[r2SCAN+U] monoclinic NiCoP4O12 (C2/c): magnitude of the Co quadrupole coupling constant = 90.4 MHz, highest Co NQR frequency = 19.1 MHz